Heat capacity at 300 K, by material and method

3C-Ag
- calculated, LDA: 25.16 J/(K mol Ag)
- calculated, r2SCAN: 25.8 J/(K mol Ag)
- calculated, PET-OMAD-S (machine-learned potential): 25.12 J/(K mol Ag)
- calculated, PBEsol: 25.32 J/(K mol Ag)
- calculated, PBE: 25.74 J/(K mol Ag)
- expt.: 25.3 J/(mol K) (heat capacity, fcc, 293 K)
- expt.: 25.2 J/(mol K) (heat capacity, 298 K)
- expt.: 25.9 J/(mol K) (heat capacity, average value)

trigonal Te
- calculated, r2SCAN+rVV10: 25 J/(K mol Te)
- calculated, r2SCAN+rVV10, quasi-harmonic to first order, at constant pressure, with the electrons' part, if any: 24.9 J/(K mol Te)
- expt.: 6.14 cal/(mol K) (heat capacity, hexagonal (trigonal symmetry), 298 K)
- expt.: 26 J/(mol K) (heat capacity, hexagonal)
- expt.: 25.07 J/(mol K) (heat capacity, 300 K)
- expt.: 25.6 J/(mol K) (heat capacity, γ-Se type)

zircon-type YAsO4 (I41/amd)
- calculated, first-order quasi-harmonic phonons in HSE06 (with r2SCAN's k-mesh correction): 109.8 J/(K mol YAsO4)
- calculated, PET-OMAD-S (machine-learned potential): 112.1 J/(K mol YAsO4)
- calculated, r2SCAN, quasi-harmonic to first order, at constant pressure, with the electrons' part, if any: 110.4 J/(K mol YAsO4)
- calculated, PBEsol: 111.7 J/(K mol YAsO4)
- calculated, PBEsol, quasi-harmonic to first order, at constant pressure, with the electrons' part, if any: 111.6 J/(K mol YAsO4)
- calculated, r2SCAN: 109.9 J/(K mol YAsO4)
- expt.: 120.75 J/(mol K) (heat capacity, single crystal, 298.15 K)

Si-I
- calculated, r2SCAN, quasi-harmonic to first order, at constant pressure, with the electrons' part, if any: 19.8 J/(K mol Si)
- calculated, PET-OMAD-S (machine-learned potential): 20.1 J/(K mol Si)
- calculated, PBEsol: 19.98 J/(K mol Si)
- calculated, r2SCAN: 19.8 J/(K mol Si)
- calculated, PBE: 20.08 J/(K mol Si)
- calculated, LDA: 19.91 J/(K mol Si)
- expt.: 19.7 J/(mol K) (heat capacity, fcc, 293 K)
- expt.: 19.9 J/(mol K) (heat capacity, 300 K)
- expt.: 20 J/(mol K) (heat capacity, at STP)

ZrSiO4 (I41/amd)
- calculated, first-order quasi-harmonic phonons in HSE06 (with r2SCAN's k-mesh correction): 99.6 J/(K mol ZrSiO4)
- calculated, r2SCAN: 99.42 J/(K mol ZrSiO4)
- calculated, a learned potential, quasi-harmonic to first order, at constant pressure, on a structure that the potential relaxed and DFT didn't: 98.4 J/(K mol ZrSiO4)
- calculated, PET-OMAD-S (machine-learned potential): 101.5 J/(K mol ZrSiO4)
- calculated, r2SCAN, quasi-harmonic to first order, at constant pressure, with the electrons' part, if any: 100.2 J/(K mol ZrSiO4)
- calculated, LDA: 99.66 J/(K mol ZrSiO4)
- calculated, PBEsol: 101 J/(K mol ZrSiO4)
- calculated, PBEsol, quasi-harmonic to first order, at constant pressure, with the electrons' part, if any: 101.4 J/(K mol ZrSiO4)
- expt.: 98.4 J/(mol K) (heat capacity, zircon, 298 K)
- expt.: 97.8 J/(mol K) (heat capacity, zircon, ceramic)
- expt.: 101 J/(mol K) (heat capacity, zircon, 293 to 323 K)

β-GaS (P63/mmc)
- calculated, r2SCAN+rVV10: 44.8 J/(K mol GaS)
- expt.: 46 J/(mol K) (heat capacity, 298.15 K)
- expt.: 10.998 cal/(mol K) (heat capacity, 298 K)

Bi-I
- calculated, r2SCAN+rVV10: 25 J/(K mol Bi)
- calculated, PBEsol: 25.03 J/(K mol Bi)
- calculated, PET-OMAD-S (machine-learned potential): 24.89 J/(K mol Bi)
- calculated, r2SCAN+rVV10, quasi-harmonic to first order, at constant pressure, with the electrons' part, if any: 25 J/(K mol Bi)
- expt.: 25.52 J/(mol K) (heat capacity, α-As type, 298 K)

fluorite CdF2 (Fm-3m)
- calculated, r2SCAN: 68.55 J/(K mol CdF2)
- calculated, PBEsol: 69.36 J/(K mol CdF2)
- calculated, PET-OMAD-S (machine-learned potential): 69.72 J/(K mol CdF2)
- calculated, LDA: 68.04 J/(K mol CdF2)
- expt.: 66 J/(mol K) (heat capacity, 298 K)
- expt.: 66.9 J/(mol K) (heat capacity, 298.15 K)
- expt.: 66.99 J/(mol K) (heat capacity, fluorite, 295 K)